Computed values

At the r²SCAN, on the structure from HSE06 level, orthorhombic Li2TiO3 [Imm2] shows an ε_∞ (r2SCAN) of 4.54.

At the rev-vdW-DF2 level, a sheet of SnBiSbTe4 [R3m] (2 layers) (remark: doubtful) shows an E_vac − E_CBM of 4.6 eV.